Computed values

PBEsol+DMFT run on Nb6SbAl in Pm-3, lattice parameters set to Nb6WAl values finished: Sommerfeld coefficient γ = 35.912 mJ/(mol K²)
PBEsol+DMFT run on VSn in I4/mmm finished: Sommerfeld coefficient γ = 5.156 mJ/(mol K²)
PBEsol+DMFT run on CrV2MoN4 in P-3m1, under biaxial strain of +1% in the (0001) plane finished: Sommerfeld coefficient γ = 11.056 mJ/(mol K²)
PBEsol+DMFT run on PdNi5 in Cmmm finished: Sommerfeld coefficient γ = 149.16 mJ/(mol K²)
PBEsol+DMFT run on Nb2HgCl6 in C2/m finished: Sommerfeld coefficient γ = 6.210 mJ/(mol K²)
PBEsol+DMFT run on CdCuBi4S8 in C2/m finished: Sommerfeld coefficient γ = 13.83 mJ/(mol K²)
PBEsol+DMFT run on Sc2CoIn in P4/mmm finished: Sommerfeld coefficient γ = 13.284 mJ/(mol K²)
PBEsol+DMFT run on TaW5Ti2 in I4/mmm finished: Sommerfeld coefficient γ = 21.632 mJ/(mol K²)